First-principles data

When YZn2Al2 (Fmmm) is calculated with MACE-MPA-0 (machine-learned potential), the cell volume is 372.5 Å³ and the number of atoms in the cell is 20.
When InGa2AlSb4 (Amm2) is calculated with DFT-LDA, the cell volume (16 atoms) is 470.1 Å³.
When SrHgAs (P-6m2) is calculated with revTPSS, the cell volume is 81.55 Å³ and the number of formula units Z is 1.
We ran r2SCAN+rVV10 on MnN2Se2 (P-3m1) and found that its cell volume is 107.4 Å³ and its number of atoms in the cell is 5.
When LaRhSi2 (Cmcm) is calculated with r2SCAN+rVV10, the cell volume (Z = 4) is 306.7 Å³.
When Sn4Te5 (I4/m) is calculated with MACE-MPA-0 (machine-learned potential), the cell volume (18 atoms) is 599.4 Å³ and the volume per atom is 33.30 Å³.
We ran PET-OMAD-S+D3(BJ) (machine-learned potential) on MgCdZnTe3 (P3m1) and found that its cell volume is 367.2 Å³ and its number of formula units Z is 2.
When Al2TeS (R3m) is calculated with OFR2, the cell volume (hexagonal axes) is 263.1 Å³, the number of formula units Z is 3 and the volume per atom is 21.92 Å³.
We ran r2SCANh on vanadium(III) oxyfluoride (Pmn2_1) and found that its cell volume (6 atoms) is 65.22 Å³.
We ran rMS-RPBEl on BaHgSi (P63/mmc) and found that its cell volume is 179.4 Å³ and its number of atoms in the cell is 6.
We ran DFT (PBEsol) on AlGa3N2As2 (P3m1) and found that its cell volume is 132.8 Å³ and its number of atoms in the cell is 8.
We ran SevenNet-0 (machine-learned potential) on TiNbMoAl (F-43m) and found that its cell volume is 262.7 Å³ and its number of formula units Z is 4.
When Cu3NiO4 (Fmmm) is calculated with DFT (PBEsol) (remark: doubtful), the cell volume (32 atoms) is 332.9 Å³.
We ran vdW-DF3-opt1 on CaSrF2 (R-3m) and found that its cell volume (hexagonal axes) is 259.4 Å³, its number of formula units Z is 3 and its volume per atom is 21.62 Å³.
When LiLa3MnO7 (P2_1/m) is calculated with PBE+U, the cell volume is 306.0 Å³, the number of formula units Z is 2 and the volume per atom is 12.75 Å³.
We ran r2SCAN+rVV10 on KC6 (P6_3/mmc) and found that its cell volume (Z = 2) is 168.1 Å³.
When YNb2Al4 (I4/mmm) is calculated with TPSS, the cell volume (Z = 2) is 257.9 Å³.
We ran DFT (PBEsol) on MgCd2HgTe4 (Pm) and found that its cell volume is 272.8 Å³, its number of atoms in the cell is 8 and its volume per atom is 34.10 Å³.
When Ca5Rh2Hg (I4/mcm) is calculated with r2SCAN meta-GGA, the cell volume (Z = 4) is 863.0 Å³ and the volume per atom is 26.97 Å³.
We ran MACE-MPA-0+D3(BJ) (machine-learned potential) on ScGa3O6 (Cm) and found that its cell volume (20 atoms) is 213.1 Å³.
We ran DFT-LDA on fcc technetium and found that its cell volume is 55.73 Å³ and its number of atoms in the cell is 4.
We ran DFT-LDA on Nb2Si (I4/mcm) and found that its cell volume is 187.7 Å³ and its number of formula units Z is 4.
We ran r2SCAN meta-GGA on Ru4Pd2Ni2Si7Ge (Cm) and found that its cell volume is 434.3 Å³ and its number of formula units Z is 2.
When Ir3Cd7 (Im-3m) is calculated with DFT (PBEsol), the cell volume is 809.1 Å³, the number of atoms in the cell is 40 and the volume per atom is 20.23 Å³.